Calculated properties

Compound; Space group; Functional; Remark; Result
VCoIr2; P4/mmm; r2SCAN; -; "unit-cell volume 51.80 Å³; number of formula units Z 1"
Ba2ZrTiO6; Fm-3m; AM05; -; unit cell volume (40 atoms) 543.1 Å³
rhombohedral InHCl₂; R3̄m; r2SCAN; -; "volume of the unit cell (hexagonal axes, 12 atoms) 390.3 Å³; volume per atom 32.53 Å³"
CdMnS2; R3m; PBEsol; not the ground state; "unit-cell volume (hexagonal axes) 274.5 Å³; number of atoms in the cell 12"
tetragonal Cu₂PtNi; I4/mmm; EAM (force field); -; volume of the conventional unit cell (Z = 2) 93.72 Å³
NbTa4; I4/mmm; r2SCAN; -; unit cell volume (10 atoms) 180.3 Å³
chalcopyrite copper gallium sulfide; I4̄2d; PET-OMat-S (machine-learned potential); -; "cell volume 305.8 Å³; number of atoms in the cell 16; volume per atom 19.11 Å³"
triclinic ScBi₂LaO₆; P1̄; r2SCAN+rVV10; -; "volume of the unit cell 628.8 Å³; number of formula units Z 4; volume per atom 15.72 Å³"
MgMnO3; Cmcm; SevenNet-0 (machine-learned potential); not the ground state; volume of the unit cell (20 atoms) 286.1 Å³
orthorhombic TaHfGe; Ima2; r2SCAN-L; -; cell volume (12 atoms) 214.7 Å³
orthorhombic Sn₃AgSr₄; Pmm2; r2SCAN; -; "conventional cell volume 276.9 Å³; number of formula units Z 1; volume per atom 34.61 Å³"
hexagonal SrSi₄O₉; P6̄c2; SevenNet-l3i5 (machine-learned potential); -; "volume of the conventional unit cell 342.9 Å³; number of formula units Z 2"
tetragonal Al₃CuAs₂Se₂; P4̄m2; r2SCAN; -; unit-cell volume (Z = 1) 177.8 Å³
orthorhombic SnAlF₅; Immm; r2SCAN+rVV10; -; cell volume V (14 atoms) 205.5 Å³
tetragonal NiReMn₂Y₂Si₄; I4̄; r2SCAN; -; "unit cell volume 651.9 Å³; number of formula units Z 4"
YPdSn; P-6m2; r2SCAN; -; conventional cell volume (Z = 2) 133.8 Å³
β-lithium gallate; -; r2SCAN; -; "unit cell volume 171.5 Å³; number of formula units Z 4; volume per atom 10.72 Å³"
TiTaWRu; P4mm; r2SCAN; -; "conventional cell volume 62.91 Å³; number of formula units Z 1"
rhombohedral HfGaInMgO₆; R3; PBEsol; -; "cell volume (hexagonal axes, Z = 3) 338.1 Å³; volume per atom 11.27 Å³"
orthorhombic Pt₃Pd₄Ni₂; Cmmm; r2SCAN; -; "unit cell volume (36 atoms) 510.5 Å³; volume per atom 14.18 Å³"
rhombohedral RhCa₂H₇; R3̄m; r2SCAN; -; volume of the unit cell (hexagonal axes, Z = 3) 417.6 Å³
triclinic NbTa₃CaSrSi₈O₂₈; P1; r2SCAN; -; "unit cell volume 590.1 Å³; number of atoms in the cell 42; volume per atom 14.05 Å³"
Cu2HgSiSeS3; Cm; HSE06; -; "volume of the unit cell (Z = 2) 324.8 Å³; volume per atom 20.30 Å³"
LiTlHgZnS4; I-4; r2SCAN; -; "unit cell volume 370.1 Å³; number of formula units Z 2"
triclinic Pb₂SrO₂BrCl; P1̄; rev-vdW-DF2; -; "unit cell volume (14 atoms) 351.6 Å³; volume per atom 25.11 Å³"
triclinic MnCuCsBr₆; P1; r2SCAN+U+rVV10; -; "unit cell volume 269.0 Å³; number of atoms in the cell 9; volume per atom 29.89 Å³"
orthorhombic PtSmGeBr₇; Ibam; r2SCAN+rVV10; -; "unit cell volume 2854 Å³; number of formula units Z 8"
rhombohedral Al₄CdAs₄Te; R3m; PBEsol; -; "unit cell volume (hexagonal axes) 740.9 Å³; number of atoms in the cell 30"
tetragonal Li₂Ca₂STeF₂; P4mm; LDA; -; "volume of the unit cell 131.7 Å³; number of atoms in the cell 8"
SrFe2HfO6; R32; r2SCAN; doubtful; "unit cell volume (hexagonal axes) 345.4 Å³; number of formula units Z 3"
monoclinic In₃P₂As; Cc; r2SCAN; -; conventional cell volume (Z = 4) 638.7 Å³
rhombohedral ZnRh₄Sc₂Ge; R3̄m; r2SCAN+rVV10; -; "unit-cell volume (hexagonal axes) 349.9 Å³; number of formula units Z 3; volume per atom 14.58 Å³"